Computed values

## Ag3CuS2 (No. 88)
r2SCAN with spin–orbit coupling results
remark: The undoped crystal's own electrons and holes change the coefficient by 10 μV/K or more up to 10¹⁸ per cm³ at 900 K, and the second set's often at heavier doping and lower temperature too. Those values hang on the gap, and on giving electrons and holes the same relaxation time. r2SCAN usually makes a gap too narrow. HSE06 gives these bands a gap of 1.94 eV
undoped Seebeck coefficient (a, 900 K): -518 μV/K
undoped Seebeck coefficient (c, 900 K): -561 μV/K

## PdV2O6 (No. 15)
r2SCAN with spin–orbit coupling results
remark: The undoped crystal's own electrons and holes change the coefficient by 10 μV/K or more up to 10¹⁸ per cm³ at 600 K and up to 10¹⁹ at 900 K, and the second set's often at heavier doping and lower temperature too. Those values hang on the gap, and on giving electrons and holes the same relaxation time. r2SCAN usually makes a gap too narrow. HSE06 gives these bands a gap of 1.99 eV
undoped Seebeck coefficient (best conducting, 600 K): 318 μV/K
undoped Seebeck coefficient (best conducting, 900 K): 280 μV/K
undoped Seebeck coefficient (second, 600 K): 102 μV/K
undoped Seebeck coefficient (second, 900 K): 25 μV/K
undoped Seebeck coefficient (third, 600 K): -31 μV/K
undoped Seebeck coefficient (third, 900 K): -12 μV/K

## MgGeP2 (No. 115)
HSE06 with spin–orbit coupling results
undoped Seebeck coefficient (600 K): -415 μV/K
undoped Seebeck coefficient (900 K): -282 μV/K

## SrCaZnSbP (No. 36)
HSE06 with spin–orbit coupling results
undoped Seebeck coefficient (c, 300 K): -189 μV/K
undoped Seebeck coefficient (c, 600 K): -168 μV/K
undoped Seebeck coefficient (c, 900 K): -156 μV/K

## CaPtO3 (No. 63)
r2SCAN with spin–orbit coupling results
undoped Seebeck coefficient (a, 900 K): -908 μV/K
undoped Seebeck coefficient (b, 900 K): -1034 μV/K
undoped Seebeck coefficient (c, 900 K): 893 μV/K

## Re4Si7 (No. 8)
HSE06 with spin–orbit coupling results
undoped Seebeck coefficient (third, 300 K): -614 μV/K
undoped Seebeck coefficient (third, 600 K): -443 μV/K
undoped Seebeck coefficient (third, 900 K): -384 μV/K

## Na2AuAs (Cmcm)
r2SCAN with spin–orbit coupling results
remark: The undoped crystal's own electrons and holes change the coefficient by 10 μV/K or more up to 10¹⁹ per cm³ at 600 K and up to 10¹⁹ at 900 K, and the second set's often at heavier doping and lower temperature too. Those values, of which some even have their sign reversed, hang on the gap, and on giving electrons and holes the same relaxation time. r2SCAN usually makes a gap too narrow. HSE06 gives these bands a gap of 0.69 eV
undoped Seebeck coefficient (300 K): -118 μV/K
undoped Seebeck coefficient (600 K): -102 μV/K
undoped Seebeck coefficient (900 K): -103 μV/K

## Sr2ZnP2 (Cmc21)
HSE06 with spin–orbit coupling results
undoped Seebeck coefficient (900 K): -262 μV/K

## In4SiS4 (No. 9)
r2SCAN with spin–orbit coupling results
remark: The undoped crystal's own electrons and holes change the coefficient by 10 μV/K or more up to 10¹⁸ per cm³ at 900 K, and the second set's often at heavier doping and lower temperature too. Those values hang on the gap, and on giving electrons and holes the same relaxation time. r2SCAN usually makes a gap too narrow. HSE06 gives these bands a gap of 1.18 eV
undoped Seebeck coefficient (600 K): 77 μV/K
undoped Seebeck coefficient (900 K): 43 μV/K

## β-SnS
r2SCAN with spin–orbit coupling results
remark: The undoped crystal's own electrons and holes change the coefficient by 10 μV/K or more up to 10¹⁸ per cm³ at 600 K and up to 10¹⁹ at 900 K, and the second set's often at heavier doping and lower temperature too. Those values hang on the gap, and on giving electrons and holes the same relaxation time. r2SCAN usually makes a gap too narrow. HSE06 gives these bands a gap of 0.55 eV
undoped Seebeck coefficient (c, 300 K): 596 μV/K
undoped Seebeck coefficient (c, 600 K): 388 μV/K
undoped Seebeck coefficient (c, 900 K): 317 μV/K

## LiAs (No. 14)
HSE06 with spin–orbit coupling results
undoped Seebeck coefficient (second, 600 K): 271 μV/K
undoped Seebeck coefficient (second, 900 K): 255 μV/K
undoped Seebeck coefficient (third, 600 K): -208 μV/K
undoped Seebeck coefficient (third, 900 K): -155 μV/K

## PrTeCl (P4/nmm)
DFT-HSE06 results
undoped Seebeck coefficient (600 K): -39 μV/K
undoped Seebeck coefficient (900 K): -70 μV/K

## CaMg2Sb2 (No. 164)
r2SCAN with spin–orbit coupling results
remark: The undoped crystal's own electrons and holes change the coefficient by 10 μV/K or more up to 10¹⁸ per cm³ at 900 K, and the second set's often at heavier doping and lower temperature too. Those values hang on the gap, and on giving electrons and holes the same relaxation time. r2SCAN usually makes a gap too narrow. HSE06 gives these bands a gap of 1.14 eV
undoped Seebeck coefficient (a, 600 K): -471 μV/K
undoped Seebeck coefficient (a, 900 K): -347 μV/K
undoped Seebeck coefficient (c, 600 K): 655 μV/K
undoped Seebeck coefficient (c, 900 K): 430 μV/K

## BaGaAsO (No. 186)
r2SCAN with spin–orbit coupling results
undoped Seebeck coefficient (a, 600 K): -757 μV/K
undoped Seebeck coefficient (a, 900 K): -540 μV/K
undoped Seebeck coefficient (c, 600 K): 557 μV/K
undoped Seebeck coefficient (c, 900 K): 478 μV/K

## Hf2TiNi4Sb4 (I-42m)
r2SCAN with spin–orbit coupling results
remark: The undoped crystal's own electrons and holes change the coefficient by 10 μV/K or more up to 10¹⁸ per cm³ at 600 K and up to 10¹⁹ at 900 K, and the second set's often at heavier doping and lower temperature too. Those values hang on the gap, and on giving electrons and holes the same relaxation time. HSE06 gives these bands a gap of 0.73 eV
undoped Seebeck coefficient (300 K): 225 μV/K
undoped Seebeck coefficient (600 K): 48 μV/K
undoped Seebeck coefficient (900 K): -27 μV/K

## Ta2CrB2 (No. 127)
r2SCAN with spin–orbit coupling results
remark: The undoped crystal's own electrons and holes change the coefficient by 10 μV/K or more up to 10²¹ per cm³ at 300 K, up to 10²¹ at 600 K and up to 10²¹ at 900 K, and the second set's often at heavier doping and lower temperature too. Those values hang on the overlap, and on giving electrons and holes the same relaxation time. r2SCAN can close a real gap
undoped Seebeck coefficient (300 K): 5 μV/K
undoped Seebeck coefficient (600 K): 5 μV/K
undoped Seebeck coefficient (900 K): 2 μV/K

## Ba3Bi2TeO9 (No. 165)
r2SCAN with spin–orbit coupling results
undoped Seebeck coefficient (a, 900 K): -508 μV/K
undoped Seebeck coefficient (c, 900 K): -264 μV/K

## Cu3VO4 (No. 121)
r2SCAN with spin–orbit coupling results
remark: The undoped crystal's own electrons and holes change the coefficient by 10 μV/K or more up to 10²⁰ per cm³ at 600 K and up to 10²⁰ at 900 K, and the second set's often at heavier doping and lower temperature too. Those values, of which some even have their sign reversed, hang on the gap, and on giving electrons and holes the same relaxation time. r2SCAN usually makes a gap too narrow. HSE06 gives these bands a gap of 1.79 eV
undoped Seebeck coefficient (a, 300 K): -432 μV/K
undoped Seebeck coefficient (a, 600 K): -272 μV/K
undoped Seebeck coefficient (a, 900 K): -218 μV/K
undoped Seebeck coefficient (c, 300 K): -389 μV/K
undoped Seebeck coefficient (c, 600 K): -247 μV/K
undoped Seebeck coefficient (c, 900 K): -196 μV/K

## BaSn2S3 (No. 11)
r2SCAN with spin–orbit coupling results
undoped Seebeck coefficient (best conducting, 900 K): -646 μV/K
undoped Seebeck coefficient (second, 900 K): 719 μV/K
undoped Seebeck coefficient (third, 900 K): 757 μV/K

## chalcopyrite CuAlSe2 (I-42d)
r2SCAN with spin–orbit coupling results
undoped Seebeck coefficient (a, 900 K): -673 μV/K
undoped Seebeck coefficient (c, 900 K): -651 μV/K

## Ca3Al2Si2 (No. 71)
HSE06 with spin–orbit coupling results
undoped Seebeck coefficient (c, 600 K): -13 μV/K
undoped Seebeck coefficient (c, 900 K): -27 μV/K

## SrAgScTe3 (No. 11)
r2SCAN with spin–orbit coupling results
remark: The undoped crystal's own electrons and holes change the coefficient by 10 μV/K or more up to 10¹⁸ per cm³ at 600 K and up to 10¹⁹ at 900 K, and the second set's often at heavier doping and lower temperature too. Those values hang on the gap, and on giving electrons and holes the same relaxation time. r2SCAN usually makes a gap too narrow. HSE06 gives these bands a gap of 0.81 eV
undoped Seebeck coefficient (third, 300 K): 276 μV/K
undoped Seebeck coefficient (third, 600 K): 221 μV/K
undoped Seebeck coefficient (third, 900 K): 202 μV/K

## ordered CaTe0.8Se0.2 (No. 71)
r2SCAN with spin–orbit coupling results
undoped Seebeck coefficient (a, 900 K): -152 μV/K
undoped Seebeck coefficient (b, 900 K): -303 μV/K
undoped Seebeck coefficient (c, 900 K): -309 μV/K

## GeS (No. 129)
HSE06 with spin–orbit coupling results
undoped Seebeck coefficient (600 K): 188 μV/K
undoped Seebeck coefficient (900 K): 133 μV/K

## AlSiTe3 (No. 162)
HSE06 with spin–orbit coupling results
undoped Seebeck coefficient (900 K): -260 μV/K

## La5GaSe8 (No. 82)
HSE06 with spin–orbit coupling results
undoped Seebeck coefficient (a, 900 K): 253 μV/K
undoped Seebeck coefficient (c, 900 K): -825 μV/K

## BaCaMgBi2 (No. 36)
HSE06 with spin–orbit coupling results
undoped Seebeck coefficient (300 K): 54 μV/K

## RhTeCl (No. 12)
r2SCAN with spin–orbit coupling results
remark: The undoped crystal's own electrons and holes change the coefficient by 10 μV/K or more up to 10¹⁸ per cm³ at 600 K and up to 10¹⁹ at 900 K, and the second set's often at heavier doping and lower temperature too. Those values, of which some even have their sign reversed, hang on the gap, and on giving electrons and holes the same relaxation time. r2SCAN usually makes a gap too narrow. HSE06 gives these bands a gap of 1.63 eV
undoped Seebeck coefficient (best conducting, 600 K): -181 μV/K
undoped Seebeck coefficient (best conducting, 900 K): -172 μV/K
undoped Seebeck coefficient (second, 600 K): -583 μV/K
undoped Seebeck coefficient (second, 900 K): -385 μV/K
undoped Seebeck coefficient (third, 600 K): -462 μV/K
undoped Seebeck coefficient (third, 900 K): -292 μV/K

## B1 CdO
HSE06 with spin–orbit coupling results
undoped Seebeck coefficient (600 K): -394 μV/K
undoped Seebeck coefficient (900 K): -227 μV/K

## ZnIn2SnAs4 (No. 121)
HSE06 with spin–orbit coupling results
undoped Seebeck coefficient (a, 300 K): -678 μV/K
undoped Seebeck coefficient (a, 600 K): -331 μV/K
undoped Seebeck coefficient (a, 900 K): -212 μV/K
undoped Seebeck coefficient (c, 300 K): -671 μV/K
undoped Seebeck coefficient (c, 600 K): -324 μV/K
undoped Seebeck coefficient (c, 900 K): -206 μV/K

## rock salt TbN
r2SCAN with spin–orbit coupling results
remark: The undoped crystal's own electrons and holes change the coefficient by 10 μV/K or more up to 10¹⁹ per cm³ at 600 K and up to 10²⁰ at 900 K, and the second set's often at heavier doping and lower temperature too. Those values, of which some even have their sign reversed, hang on the gap, and on giving electrons and holes the same relaxation time. r2SCAN usually makes a gap too narrow. In the DFT code and without spin-orbit coupling, HSE06 gives these bands a gap of 0.79 eV
undoped Seebeck coefficient (300 K): -314 μV/K
undoped Seebeck coefficient (600 K): -180 μV/K
undoped Seebeck coefficient (900 K): -118 μV/K

## SrMg2Sb2 (No. 164)
HSE06 with spin–orbit coupling results
undoped Seebeck coefficient (a, 600 K): -410 μV/K
undoped Seebeck coefficient (a, 900 K): -333 μV/K
undoped Seebeck coefficient (c, 600 K): 641 μV/K
undoped Seebeck coefficient (c, 900 K): 426 μV/K